Experiment gives Zr a Sommerfeld coefficient of 2.8 mJ/(mol K²).
Experiments find that Cu (approximate value) has a Sommerfeld coefficient of 0.7 mJ/(mol K²).